Y₂GaSnGe (#59) by DFT-r2SCAN -> bulk modulus 74 GPa